Simulation summary

ErNiAs (space group F-43m); PBEsol+U; unit cell volume (12 atoms) 213.0 Å³
Ti₅Ge₄ (space group #193); DFT (r2SCAN); unit cell volume 282.2 Å³; number of formula units Z 2